Computed values

compound & symmetry & method & result \\
\hline
BaRuAs$_{2}$ & R-3m & optB88-vdW & unit cell volume (hexagonal axes) 275.4 Å³; number of formula units Z 3 \\
Cs$_{2}$CdS$_{2}$ & Ibam & MACE-MPA-0 (machine-learned potential) & volume of the unit cell (Z = 4) 721.6 Å³ \\
Sc6NpO12 & R-3 & DFT (PBEsol) & cell volume V (hexagonal axes) 663.5 Å³; number of formula units Z 3; volume per atom 11.64 Å³ \\
In$_{2}$GaSe$_{2}$S & P3m1 & HSE06+D3 & conventional cell volume (Z = 2) 327.5 Å³; volume per atom 27.29 Å³ \\